{"formula": "SrCaSiO4", "sg": "Cmcm", "xc": "rigid-ion Morse (force field)", "remark": "doubtful: it relaxed to a cell whose proportions differ from the given one's by over 8%", "unit cell volume (Z = 4) [Å³]": 329.5}
{"formula": "Li4CoSnO6", "sg": "C2", "xc": "r2SCAN+U", "unit cell volume [Å³]": 215.8, "number of atoms in the cell": 24}
{"formula": "Cs2TeBr5Cl", "sg": "I4mm", "xc": "DFT-PBEsol", "unit cell volume [Å³]": 632.0, "number of formula units Z": 2, "volume per atom [Å³]": 35.11}
{"formula": "Sr2LaIr6Si6", "sg": "Fmmm", "xc": "DFT-r2SCAN", "volume of the unit cell [Å³]": 1065, "number of formula units Z": 4}
{"formula": "ε-CoSi", "xc": "WC", "unit cell volume (8 atoms) [Å³]": 85.44}
{"formula": "UPdAs", "sg": "P63/mmc", "xc": "DFT-r2SCAN", "volume of the conventional unit cell (6 atoms) [Å³]": 127.0}
{"formula": "CsCl-type CuBe", "xc": "DFT-r2SCAN", "cell volume (Z = 1) [Å³]": 19.10, "volume per atom [Å³]": 9.550}
{"formula": "ordered Hg0.2Cd0.8S0.2Se0.8", "sg": "R3m", "xc": "optB88-vdW", "cell volume V (hexagonal axes) [Å³]": 873.7, "number of atoms in the cell": 30, "volume per atom [Å³]": 29.12}
{"formula": "ZrTiZnIn", "sg": "P4mm", "xc": "r2SCAN-L", "unit cell volume [Å³]": 74.96, "number of atoms in the cell": 4}
{"formula": "Rb2SrSn2Te4", "sg": "C2/m", "xc": "DFT-PBEsol", "unit cell volume [Å³]": 672.2, "number of atoms in the cell": 18, "volume per atom [Å³]": 37.35}
{"formula": "Ca2CrWO8", "sg": "I-4m2", "xc": "DFT-r2SCAN", "volume of the unit cell [Å³]": 344.1, "number of formula units Z": 2, "volume per atom [Å³]": 14.34}
{"formula": "simple cubic Sn", "xc": "DFT-PBE", "cell volume (1 atom) [Å³]": 29.43}
{"formula": "Hf2Ta3C5", "sg": "R-3m", "xc": "DFT-PBEsol", "volume of the conventional unit cell (hexagonal axes) [Å³]": 342.2, "number of atoms in the cell": 30}
{"formula": "HgZnTe2", "sg": "R3m", "xc": "Stillinger-Weber (force field)", "cell volume V (hexagonal axes) [Å³]": 370.6, "number of formula units Z": 3}
{"formula": "BaB2VO6", "sg": "R-3", "xc": "PBE+U", "cell volume V (hexagonal axes, Z = 3) [Å³]": 369.6}
{"formula": "NaMoO2", "sg": "I41/amd", "xc": "r2SCAN+U", "unit-cell volume (Z = 4) [Å³]": 179.2}